Simulation summary

[HSE06 hybrid DFT] Y₂InO₄Br in Cmcm: calculated bandgap = 4.72 eV